With DFT-PBEsol, we obtain for Co<sub>2</sub>PtPd<sub>2</sub>Ni<sub>3</sub> (space group Pmm2) a unit-cell volume of 97.39 Å³ and a number of atoms in the cell of 8.
Calculations on HfNiBi (space group Pmma) with DFT-r2SCAN yield a unit-cell volume of 134.6 Å³, a number of atoms in the cell of 6 and a volume per atom of 22.43 Å³.
Calculations on ZrNbSi<sub>2</sub> (space group Pmc2<sub>1</sub>) with DFT-r2SCAN yield a unit-cell volume (8 atoms) of 131.5 Å³.
With DFT-r2SCAN, we obtain for Sr<sub>3</sub>GaAl (space group Pmmn) a unit-cell volume (Z = 2) of 376.8 Å³.